Calculated properties

crystal	symmetry	theory	result
LaZnSn	P6<sub>3</sub>/mmc	DFT (r2SCAN)	energy above hull 45 meV/atom; cohesive energy 3.61 eV/atom; states at Fermi level 0.65 per eV per atom; unenhanced Sommerfeld coefficient 4.62 mJ/(mol K²); density 6.77 g/cm³; formation energy with spin-orbit coupling -0.727 eV/atom
Cs<sub>3</sub>Li<sub>2</sub>F<sub>6</sub>	I4/mmm	DFT (r2SCAN)	energy above hull 80 meV/atom; cohesive energy 3.63 eV/atom; states at Fermi level 0.40 per eV per atom; unenhanced Sommerfeld coefficient 10.3 mJ/(mol K²); density 4.26 g/cm³
SrLaRh	R-3m	r2SCAN+rVV10	energy above hull 127 meV/atom; cohesive energy 4.39 eV/atom; states at Fermi level 0.46 per eV per atom; unenhanced Sommerfeld coefficient 3.27 mJ/(mol K²); density 5.28 g/cm³
MgNi<sub>4</sub>Al<sub>3</sub>	P4/mmm	DFT (r2SCAN)	energy above hull 3 meV/atom; cohesive energy 4.44 eV/atom; states at Fermi level 0.44 per eV per atom; unenhanced Sommerfeld coefficient 8.40 mJ/(mol K²); density 5.75 g/cm³
Pd<sub>3</sub>AgZn<sub>12</sub>	P4/mmm	DFT (r2SCAN)	energy above hull 30 meV/atom; cohesive energy 2.32 eV/atom; states at Fermi level 0.28 per eV per atom; unenhanced Sommerfeld coefficient 10.4 mJ/(mol K²); density 8.93 g/cm³
Sr<sub>2</sub>PdGa<sub>5</sub>	Cmcm	DFT (r2SCAN)	energy above hull 84 meV/atom; cohesive energy 3.29 eV/atom; states at Fermi level 0.25 per eV per atom; unenhanced Sommerfeld coefficient 4.64 mJ/(mol K²); density 6.01 g/cm³
In<sub>7</sub>Bi<sub>5</sub>	Cm	r2SCAN+rVV10	energy above hull 78 meV/atom; cohesive energy 2.56 eV/atom; states at Fermi level 0.44 per eV per atom; unenhanced Sommerfeld coefficient 12.4 mJ/(mol K²); density 8.60 g/cm³; formation energy with spin-orbit coupling 0.050 eV/atom
LaIrSi<sub>2</sub>	R-3m	DFT (r2SCAN)	energy above hull 28 meV/atom; cohesive energy 6.08 eV/atom; states at Fermi level 0.37 per eV per atom; unenhanced Sommerfeld coefficient 3.48 mJ/(mol K²); density 8.30 g/cm³; formation energy with spin-orbit coupling -0.983 eV/atom
Y<sub>2</sub>AlSi<sub>3</sub>	Fmmm	DFT (r2SCAN)	energy above hull 72 meV/atom; cohesive energy 4.89 eV/atom; states at Fermi level 0.52 per eV per atom; unenhanced Sommerfeld coefficient 7.38 mJ/(mol K²); density 4.08 g/cm³
CaCuMnSe<sub>3</sub>	P2<sub>1</sub>/m	DFT (r2SCAN)	energy above hull 85 meV/atom; cohesive energy 3.87 eV/atom; states at Fermi level 0.50 per eV per atom; unenhanced Sommerfeld coefficient 7.08 mJ/(mol K²); density 5.15 g/cm³
Mg2IrIn	I-4m2	DFT (r2SCAN)	energy above hull 63 meV/atom; cohesive energy 3.55 eV/atom; states at Fermi level 0.34 per eV per atom; unenhanced Sommerfeld coefficient 3.16 mJ/(mol K²); density 8.51 g/cm³; formation energy with spin-orbit coupling -0.306 eV/atom
Sr<sub>2</sub>Ni<sub>4</sub>GeP<sub>3</sub>	P4mm	DFT (r2SCAN)	energy above hull 32 meV/atom; cohesive energy 4.40 eV/atom; states at Fermi level 0.60 per eV per atom; unenhanced Sommerfeld coefficient 14.1 mJ/(mol K²); density 5.65 g/cm³
Pt<sub>2</sub>Au<sub>3</sub>	R-3m	DFT (r2SCAN)	energy above hull 16 meV/atom; cohesive energy 4.31 eV/atom; states at Fermi level 0.43 per eV per atom; unenhanced Sommerfeld coefficient 5.10 mJ/(mol K²); density 19.73 g/cm³; formation energy with spin-orbit coupling 0.011 eV/atom
AgCuPdF<sub>6</sub>	P4<sub>2</sub>nm	r2SCAN+U	energy above hull 65 meV/atom; states at Fermi level 0.21 per eV per atom; unenhanced Sommerfeld coefficient 4.41 mJ/(mol K²); density 5.48 g/cm³
Hg<sub>2</sub>PaCl<sub>5</sub>	I4/mmm	r2SCAN+rVV10	energy above hull 67 meV/atom; cohesive energy 3.42 eV/atom; states at Fermi level 0.65 per eV per atom; unenhanced Sommerfeld coefficient 12.16 mJ/(mol K²); density 5.32 g/cm³; formation energy with spin-orbit coupling -1.550 eV/atom
PrNi<sub>2</sub>In	Pmma	DFT (r2SCAN)	energy above hull 0.0 meV/atom; states at Fermi level 0.55 per eV per atom; unenhanced Sommerfeld coefficient 5.20 mJ/(mol K²); density 8.19 g/cm³
Ni2AlGe3	C2221	DFT (r2SCAN)	energy above hull 53 meV/atom; cohesive energy 4.35 eV/atom; states at Fermi level 0.22 per eV per atom; unenhanced Sommerfeld coefficient 3.18 mJ/(mol K²); density 7.00 g/cm³
Rb<sub>2</sub>YbNb<sub>2</sub>O<sub>7</sub>	I4/mmm	DFT (r2SCAN)	energy above hull 24 meV/atom; cohesive energy 5.85 eV/atom; states at Fermi level 0.46 per eV per atom; unenhanced Sommerfeld coefficient 13.1 mJ/(mol K²); density 5.99 g/cm³; formation energy with spin-orbit coupling -2.826 eV/atom
YAlGe	I4/mmm	DFT (r2SCAN)	energy above hull 29 meV/atom; cohesive energy 4.56 eV/atom; states at Fermi level 0.41 per eV per atom; unenhanced Sommerfeld coefficient 2.94 mJ/(mol K²); density 5.15 g/cm³
Y<sub>2</sub>Sc<sub>4</sub>Ge<sub>3</sub>O<sub>2</sub>	I4/mmm	DFT (r2SCAN)	energy above hull 9 meV/atom; cohesive energy 5.62 eV/atom; states at Fermi level 0.47 per eV per atom; unenhanced Sommerfeld coefficient 12.1 mJ/(mol K²); density 4.87 g/cm³
LaAu2ZnGe	I-4m2	DFT (r2SCAN)	energy above hull 57 meV/atom; cohesive energy 3.85 eV/atom; states at Fermi level 0.41 per eV per atom; unenhanced Sommerfeld coefficient 4.80 mJ/(mol K²); density 10.61 g/cm³; formation energy with spin-orbit coupling -0.647 eV/atom
LaMg<sub>2</sub>Ni<sub>2</sub>	C2/m	DFT (r2SCAN)	energy above hull 13 meV/atom; cohesive energy 3.53 eV/atom; states at Fermi level 0.59 per eV per atom; unenhanced Sommerfeld coefficient 6.90 mJ/(mol K²); density 4.97 g/cm³
Y5Mg2Fe2	Cmce	DFT (r2SCAN)	energy above hull 125 meV/atom; cohesive energy 3.64 eV/atom; states at Fermi level 0.75 per eV per atom; unenhanced Sommerfeld coefficient 15.93 mJ/(mol K²); density 4.22 g/cm³
Y<sub>2</sub>V<sub>4</sub>Si<sub>3</sub>C<sub>3</sub>	C2/c	DFT (r2SCAN)	energy above hull 103 meV/atom; cohesive energy 5.93 eV/atom; states at Fermi level 0.59 per eV per atom; unenhanced Sommerfeld coefficient 16.7 mJ/(mol K²); density 5.25 g/cm³
La<sub>2</sub>Ru<sub>2</sub>Zn	C2/c	DFT (r2SCAN)	energy above hull 48 meV/atom; cohesive energy 4.67 eV/atom; states at Fermi level 0.37 per eV per atom; unenhanced Sommerfeld coefficient 4.35 mJ/(mol K²); density 8.34 g/cm³
Sr<sub>6</sub>PdBi<sub>2</sub>	P-62m	r2SCAN+rVV10	energy above hull 78 meV/atom; cohesive energy 3.08 eV/atom; states at Fermi level 0.40 per eV per atom; unenhanced Sommerfeld coefficient 8.55 mJ/(mol K²); density 5.29 g/cm³; formation energy with spin-orbit coupling -0.707 eV/atom
Y<sub>5</sub>Sc<sub>4</sub>In<sub>4</sub>	I4/m	DFT (r2SCAN)	energy above hull 38 meV/atom; cohesive energy 3.98 eV/atom; states at Fermi level 0.71 per eV per atom; unenhanced Sommerfeld coefficient 21.7 mJ/(mol K²); density 5.04 g/cm³
Ca<sub>3</sub>ScAg<sub>4</sub>	P4/mmm	DFT (r2SCAN)	energy above hull 33 meV/atom; cohesive energy 2.98 eV/atom; states at Fermi level 0.85 per eV per atom; unenhanced Sommerfeld coefficient 16.08 mJ/(mol K²); density 5.25 g/cm³
HfNiAuAl	P-3m1	DFT (r2SCAN)	energy above hull 34 meV/atom; cohesive energy 5.12 eV/atom; states at Fermi level 0.43 per eV per atom; unenhanced Sommerfeld coefficient 4.08 mJ/(mol K²); density 11.79 g/cm³; formation energy with spin-orbit coupling -0.636 eV/atom
La<sub>3</sub>YNi<sub>8</sub>	R3m	DFT (r2SCAN)	energy above hull 26 meV/atom; cohesive energy 4.70 eV/atom; states at Fermi level 0.48 per eV per atom; unenhanced Sommerfeld coefficient 13.6 mJ/(mol K²); density 8.45 g/cm³
Ca<sub>3</sub>RhZn<sub>8</sub>	R3m	DFT (r2SCAN)	energy above hull 101 meV/atom; cohesive energy 2.21 eV/atom; states at Fermi level 0.41 per eV per atom; unenhanced Sommerfeld coefficient 11.6 mJ/(mol K²); density 5.91 g/cm³
Pt<sub>2</sub>CoGa	I4/mmm	DFT (r2SCAN)	energy above hull 2 meV/atom; cohesive energy 5.18 eV/atom; states at Fermi level 0.25 per eV per atom; unenhanced Sommerfeld coefficient 2.32 mJ/(mol K²); density 15.44 g/cm³; formation energy with spin-orbit coupling -0.418 eV/atom